Cd4Te3S (Pmm2), self-trapped hole by r2SCAN+rVV10 (remark: no self-trapped carrier was found) -> trapping energy 0.00 eV